Calculated properties

## Ag4AuIn [C2/m]
DFT-r2SCAN results
states at the Fermi level: 0.28 per eV per atom

## HfZrCoRh [F-43m]
DFT-r2SCAN results
states at the Fermi level: 0.66 per eV per atom